At the optB88-vdW level, tetragonal AlCaMgSn2 (I-4m2, #119) shows a volume of the conventional unit cell of 265.8 Å³ and a number of formula units Z of 2.
At the SCAN level, C40 tantalum digermanide (P6_422, #181) shows a unit-cell volume (9 atoms) of 141.4 Å³.
According to PET-OMat-S (machine-learned potential), orthorhombic B4Ta3 (Immm, #71) has a cell volume V (Z = 2) of 145.9 Å³.
According to DFT-PBEsol, monoclinic C2CrN4Nb4V (Cm, #8) has a unit cell volume (Z = 2) of 241.0 Å³.